Simulation summary

BaRuIrGe<sub>2</sub> [No. 119] was studied in r2SCAN, where its B<sub>0</sub> equals 75 GPa.

Within r2SCAN, the Pd<sub>2</sub>Al(210) surface [No. 62] is found to have a work function Φ of 4.71 eV.

Fr<sub>2</sub>NbNiS<sub>4</sub> [No. 70] was studied in r2SCAN+rVV10, where its principal component of the electric field gradient at the niobium site equals -7.98 ×10²¹ V/m², its EFG asymmetry parameter η at the Nb site equals 0.30, its absolute value of eQV_zz/h at the niobium nucleus equals 61.7 MHz, its highest nuclear quadrupole resonance frequency of niobium equals 10.2 MHz, its principal component of the electric field gradient at the sulfur site equals 4.19 ×10²¹ V/m² and its EFG asymmetry parameter η at the S site equals 0.01.

Free holes in ordered Hg<sub>0.25</sub>Zn<sub>0.75</sub>O [No. 31] was studied in r2SCAN+SOC (remark: The undoped crystal's own electrons and holes change the coefficient by 10 μV/K or more up to 10¹⁹ per cm³ at 300 K, up to 10²⁰ at 600 K and up to 10²⁰ at 900 K, and the second set's often at heavier doping and lower temperature too. Those values, of which some even have their sign reversed, hang on the gap, and on giving electrons and holes the same relaxation time. r2SCAN usually makes a gap too narrow. HSE06 gives these bands a gap of 1.22 eV), where its Seebeck coefficient α for a doping density of 1e+18/cm³ at 300 K equals -116 μV K⁻¹, its Seebeck coefficient α for a doping density of 1e+19/cm³ at 300 K equals 274 μV K⁻¹, its Seebeck coefficient α for a doping density of 1e+20/cm³ at 300 K equals 217 μV K⁻¹ and its Seebeck coefficient α for a doping density of 1e+21/cm³ at 300 K equals 91 μV K⁻¹.

Within r2SCAN, TbBi<sub>2</sub>O<sub>4</sub>I [No. 123] (temp. 300 K) is found to have a median mean free path of heat-carrying phonons of 19 nm, a thermal-conductivity-weighted median phonon group velocity of 1.9 km s⁻¹ and a median τ<sub>ph</sub> (heat carriers) of 11 ps.

Within r2SCAN+U, Mn<sub>6</sub>O<sub>11</sub>F [No. 8] is found to have a volume of 9.5 Å3/atom.

A two-dimensional structure of Pt<sub>3</sub>SeS<sub>5</sub> [No. 8] (2 ML) was studied in rev-vdW-DF2, where its computed band-gap energy equals 0.98 eV.

C<sub>12</sub>H<sub>11</sub>BrO<sub>2</sub> [No. 4] was studied in r2SCAN+rVV10, where its E_above_hull equals 212 meV per atom, its E<sub>coh</sub> equals 4.97 eV atom⁻¹ and its D<sub>calc</sub> equals 1.69 g/cc.

Within r2SCAN+rVV10, Ca<sub>2</sub>AgScTe<sub>4</sub> [No. 10] (remark: has imaginary modes) is found to have a frequency of the most unstable phonon mode of -9 cm⁻¹, a maximum phonon frequency of 244 cm⁻¹ and a highest zone-center longitudinal optical phonon frequency of 244 cm⁻¹.

SrHfN2 [P4/nmm] was studied in r2SCAN+rVV10, where its D<sub>calc</sub> equals 7.38 g/cc, its energy relative to competing phases equals 16 meV per atom and its E<sub>coh</sub> equals 6.24 eV atom⁻¹.

K<sub>2</sub>PdS<sub>2</sub> [No. 71] was studied in HSE06, where its computed lowest direct bandgap equals 2.859 eV.

Mg<sub>6</sub>Rh<sub>5</sub>Pd [No. 65] was studied in r2SCAN, where its CIE 1976 lightness equals 81, its a* equals -1, its b* coordinate in CIELAB colour space equals 4 and its CIE 1976 a,b chroma equals 5.